Simulation summary

formula; space group; functional; result
Ti3SeS5; P31m, #157; HSE06+D3(BJ); "unit cell volume 164.9 Å³; number of formula units Z 1"
LiLaInGa5; P4/mmm, #123; PBEsol; "unit cell volume 157.3 Å³; number of formula units Z 1"
NbP (niobium phosphide); I41md, #109; PET-OMat-S (machine-learned potential); "volume of the conventional unit cell 129.3 Å³; number of atoms in the cell 8"
C4F4S3; P-1, #2; r2SCAN+D3(BJ); "unit-cell volume 347.1 Å³; number of formula units Z 2"
MgB2C2; P-3m1, #164; PBE; cell volume (Z = 1) 37.32 Å³
Rb3Cu2NiCl9; P-3m1, #164; r2SCAN+U; unit-cell volume (Z = 1) 345.6 Å³
AgBiS2 (silver bismuth disulfide); P3m1, #156; rev-vdW-DF2; "unit cell volume 111.3 Å³; number of formula units Z 1"
Cd2InBi; P4/mmm, #123; r2SCAN+D3(BJ)-ATM; unit cell volume (Z = 1) 102.2 Å³
GaIn3As4; P2/m; HSE06; "unit cell volume 177.5 Å³; number of formula units Z 1"
Ti2Ga; P63/mmc, #194; PBE; "unit cell volume (Z = 2) 98.03 Å³; volume per atom 16.34 Å³"
BaCoPO5; C2, #5; PBE+U; "volume of the unit cell 716.2 Å³; number of atoms in the cell 48; volume per atom 14.92 Å³"
LaAcO2Te; Cmcm, #63; r2SCAN; "volume of the conventional unit cell 472.8 Å³; number of atoms in the cell 20"